* Zr7Co4ZnAs8 in P3m1: r2SCAN crystal density 6.90 g/cm3, energy relative to competing phases 73 meV per atom, cohesive energy per atom 5.05 eV/atom, total DOS at the Fermi energy 0.30 per eV per atom
* Sr2Pt3CuGa4 in P-4m2: r2SCAN crystal density 9.34 g/cm3
* Mg2Ga2SeS4 in P-3m1: r²SCAN+rVV10 crystal density 3.54 g/cm3, energy relative to competing phases 42 meV per atom, cohesive energy per atom 3.91 eV/atom
* Y2ZrO5 in P21/c: r2SCAN crystal density 5.40 g/cm3, energy relative to competing phases 53 meV per atom, cohesive energy per atom 7.31 eV/atom
* WRu3N4 in P3m1: PBEsol crystal density 10.38 g/cm3, mean nearest-neighbor separation 1.996 Å, lattice constant a 2.798 Å, c lattice constant 12.82 Å, avg. NN distance at the Ru site (4 neighbors) 1.996 Å
* CsCd4As3 in P4/mmm: r²SCAN+rVV10 crystal density 6.14 g/cm3, energy relative to competing phases -11 meV per atom, cohesive energy per atom 2.26 eV/atom
* Tc2FeSi in Pmn21: r2SCAN crystal density 8.91 g/cm3, energy relative to competing phases 167 meV per atom, cohesive energy per atom 5.62 eV/atom, total DOS at the Fermi energy 0.69 per eV per atom
* GeV2S7 in P1: r²SCAN+rVV10 crystal density 3.54 g/cm3, energy relative to competing phases 160 meV per atom, cohesive energy per atom 4.15 eV/atom